DFT results

Meep, on r²SCAN+rVV10 with the gap of HSE06 gives ordered Ga0.75Al0.25Sb [#215] a wire-grid polarizer extinction ratio at 193 nm of 14.0 dB and a TM transmittance of the wire-grid polarizer at 193 nm of 33 %.